Computed values

Within r²SCAN, Hf$_3$Cu$_4$ intermetallic [#139] is found to have a calculated E$_g$ of 0.00 eV.